DFT results

According to r2SCAN+rVV10 with HSE06 band edges, the BAs (110)/CuRhO₂ (101̄4) heterointerface has a valence band offset of the film with respect to the substrate of 0.72 eV.